{"compound": "SrIn₂Se₄", "space_group": "Cccm", "method": "DFT-r2SCAN", "unit-cell volume (Z = 4) [Å³]": 835.4, "volume per atom [Å³]": 29.83}
{"compound": "MgCPH6Cl3", "space_group": "P1", "method": "r²SCAN+rVV10", "unit-cell volume [Å³]": 347.5, "number of formula units Z": 2, "volume per atom [Å³]": 14.48}
{"compound": "trilithium phosphide", "space_group": "Fm3̄m", "method": "DFT-r2SCAN", "unit-cell volume (16 atoms) [Å³]": 208.5, "volume per atom [Å³]": 13.03}
{"compound": "CoCu₃Al₅", "space_group": "I4̄m2", "method": "DFT-PBEsol", "unit-cell volume [Å³]": 270.1, "number of formula units Z": 2, "volume per atom [Å³]": 15.00}